Computed values

r2SCAN gives CdGeMoO<sub>6</sub> (P3) a total magnetic moment per formula unit of 0.00 μB.

r2SCAN gives hexagonal NiCsF<sub>3</sub> (P6<sub>3</sub>/mmc) (remark: the magnetic order is undecided) a total magnetic moment per formula unit of 2.0 μB.

r2SCAN+rVV10 gives NaBi<sub>3</sub>S<sub>4</sub> (sodium bismuth sulfide) (C2/m) a total magnetic moment per formula unit of 0.00 μB.

r2SCAN gives intermetallic Fe<sub>2</sub>RuIn<sub>3</sub> (P4/mmm) (remark: another spin order may be lower) a total magnetic moment per formula unit of 5.14 μB.